Simulation summary

When Y₈BTe₃Se₃ (R3̄m) is calculated with r²SCAN+rVV10, the states at the Fermi level is 0.53 per eV per atom.